Computed values

Task: estimate the r2SCAN result for D022 niobium trialuminide.
Answer: product of λ and the phonons' mean square energy in r2SCAN 110 meV², logarithmic mean energy of the phonons that couple in r2SCAN 32.2 meV and depairing current density without defects 0.00 MA/cm²